Simulation summary

formula, space group, theory, max. AM spin splitting [eV], average altermagnetic (AM) splitting of opposite-spin bands [eV], energy by which the lowest altermagnetic ordering is favored over its best non-AM competitor [meV per magnetic atom]
rhombohedral MnTiO3, #161, r²SCAN+U, 0.09, 0.018, 1.1